First-principles data

Nb1 O6 Sr2 V1 (I4₁/amd) was studied in r2SCAN, where its volume of the unit cell equals 996.0 Å³, its number of formula units Z equals 8 and its volume per atom equals 12.45 Å³.

Within r²SCAN+U, Ba3 Fe2 O7 (I4/mmm) is found to have a unit-cell volume (24 atoms) of 334.6 Å³.